Calculated properties

Pr5Bi3 in P63/mcm was studied in r2SCAN+rVV10, where its non-4f contribution to the total magnetic moment equals 0.00 μB per formula unit.
Within HSE06+D3(BJ), Ta4Te5Se3 in Cm, #8 is found to have a cell volume per atom of 22.9 Å3/atom.
Within r2SCAN, La5RuPt2 in C2/m, #12 is found to have a formation energy of -0.73 eV atom⁻¹.
K5AgI4 in I4/mmm, #139 was studied in HSE06, where its calculated bandgap energy equals 2.07 eV.